First-principles data

Compound & Space group & System & Theory & Adsorption energy of H by HSE06+D4 [eV] \\
\hline
BaInAlTe4 & P4/nbm & (100) surface & the study of adsorption in HSE06+D4 (starting from r2SCAN's structures) & 1.35 \\